Simulation summary

Within r²SCAN+rVV10, Ge1 S2 Sc4 (R-3m, no. 166) is found to have an E_form of -1.43 eV atom⁻¹.